β-silicon nitride in P63/m, interstitial Ag
functional: r2SCAN with HSE06 band edges
0–0 transition energy for hole capture starting from charge state 0: 4.45 eV
lattice relaxation energy for hole capture by the 0 charge state: 0.87 eV
average vibrational quantum for hole capture by a center of charge 0: 78 meV
lower bound on the Huang–Rhys factor S for hole capture in charge state 0: 11.2
classical barrier ΔEb for non-radiative hole capture in the 0 charge state: 3.69 eV
PL peak position for radiative hole capture by the 0 charge state: 3.58 eV

O8P2SnSr in C2/c, Sb atom occupying a Sn lattice site
functional: r2SCAN with HSE06 band edges
0–0 transition energy for hole capture starting from charge state -1: 3.36 eV
lattice relaxation energy for hole capture by the -1 charge state: 1.46 eV
average vibrational quantum for hole capture by a center of charge -1: 69 meV
classical barrier ΔEb for non-radiative hole capture in the -1 charge state: 0.62 eV
PL peak position for radiative hole capture by the -1 charge state: 1.90 eV
emission FWHM at 300 K for hole capture in charge state -1: 0.80 eV

orthorhombic zinc silicon nitride, antisite N on the Zn sublattice
functional: HSE06
zero-phonon energy for electron capture at a centre of charge 0: 2.46 eV
classical barrier for nonradiative electron capture in the 0 charge state: 0.04 eV

AsBiIr2Ti2 in Pm, As vacancy, 1b site (0.62, 0.5, 0.39)
functional: r2SCAN with HSE06 band edges
remark: further charges may be stable
zero-phonon energy for electron capture at a centre of charge 0: 0.64 eV
reorganisation energy λ for electron capture by a centre of charge 0: 0.12 eV
average phonon energy ⟨ħω⟩ for electron trapping at a defect of charge 0: 22 meV
Huang–Rhys factor S (lower bound, electron capture, q = 0): 5.4
classical barrier for nonradiative electron capture in the 0 charge state: 0.57 eV
luminescence peak if a centre of charge 0 captures an electron radiatively: 0.52 eV